Simulation summary

Compound; Symmetry; System; Functional; Remark; Energy change ΔE on forming the pair from isolated defects [eV]
W₈Ge₂GaSi₁₃; No. 8; middle pair; optB88-vdW; doubtful: it includes the strain energy of another functional's geometry; 0.219